Calculations on La2ZnIn (Pmm2) with r2SCAN yield a magnetic moment per atom of 0.0 Bohr magnetons per atom. Calculations on Ba4OF6 (P42/nmc, tetragonal) with HSE06 yield a theoretical minimum vertical gap between the valence and conduction bands of 5.03 eV and a theoretical fundamental gap including spin–orbit effects of 5.01 eV. With r2SCAN+rVV10, we obtain for C15H10F6S2 (P-1, triclinic) an energy above hull (E_hull) of 256 meV/atom, an atomisation energy per atom of 4.95 eV per atom and a D_calc of 1.71 g cm⁻³. With HSE06, we obtain for Mg2Pb2SSe3 (P3m1) (remark: without LO-TO splitting) a highest Γ-point phonon frequency of 317 cm-1.